1. NaGdSe2 (space group R-3m), at 300 K: r²SCAN+rVV10 median group velocity of heat-carrying phonons along the direction of lowest thermal conductivity 1.0 km/s, median lifetime of heat-carrying phonons along the direction of lowest thermal conductivity 12 ps
2. triclinic Mg7NiSi4O16 (space group P-1), at 600 K: r²SCAN+U median speed of the phonons responsible for heat conduction along the easiest heat-flow direction 3.4 km/s, median τ of heat-carrying phonons along the κ_max direction 2.5 ps
3. RbHoO2 (space group R-3m), at 600 K: DFT (r2SCAN) median group velocity of heat-carrying phonons along the direction of lowest thermal conductivity 1.7 km/s, median lifetime of heat-carrying phonons along the direction of lowest thermal conductivity 5.2 ps
4. monoclinic La2AgP2O (space group C2/m), at 600 K: DFT (r2SCAN) median group velocity of heat-carrying phonons along the direction of lowest thermal conductivity 1.5 km/s, median lifetime of heat-carrying phonons along the direction of lowest thermal conductivity 5.8 ps